| Formula | Space group | Functional | Minimum first-shell distance around Cd [Å] | Distance from Cd to its farthest first-shell neighbor [Å] |
|---|---|---|---|---|
| CdZrSi2O7 | C2 | HSE06 | 2.220 | 2.273 |